Calculated properties

compound & space group & theory & remark & result \\
\hline
K3LiFe2F9 & P4/mmm & r2SCAN & - & net moment 0.00 μB per formula unit \\
Fe3Ni3Se8 & C2/m & rev-vdW-DF2 & another spin order may be lower & total spin moment per formula unit 1.64 μB \\